Calculated properties

Q: What does r2SCAN give for the (201) surface of V2MnSi6 in C222?
A: The surface energy is 1.9 J/m².